At the HSE06 level, a (010)-oriented Ti6C5O surface (space group C2/m) (13.6-Å-thick slab) shows a density of states within about 0.2 eV of the Fermi energy of 0.273 states/eV per atom.

According to r²SCAN, Rh4Ni (space group R-3m) has a density of states within about 0.2 eV of the Fermi energy of 1.242 states/eV per atom, a spin polarisation near the Fermi level of -11.92 % and a largest local magnetic moment (spin contribution) of 0.811 Bohr magnetons.

At the HSE06 level, GaIn3As4 (space group P-3m1) (under +3% shear between [1-100] and [0001]) (remark: doubtful) shows a density of states within about 0.2 eV of the Fermi energy of 0.315 states/eV per atom.

At the PBEsol level, Zr3SnN (space group Cmcm) shows a density of states within about 0.2 eV of the Fermi energy of 0.470 states/eV per atom, a G_Hill of 70.33 GPa, a VRH Young's modulus of 181.9 GPa, a ν_VRH of 0.293, a longitudinal sound velocity v_l (polycrystalline) of 5.644 km s⁻¹ and a v_t (polycrystal) of 3.054 km s⁻¹.